Calculated properties

| Compound | Space group | Method | ΔE_f [eV per atom] |
|---|---|---|---|
| MgZrCo4 | F-43m | r²SCAN+rVV10 | -0.16 |
| vanadium oxyhydroxide | Pmn2_1 | DFT-r2SCAN | -2.04 |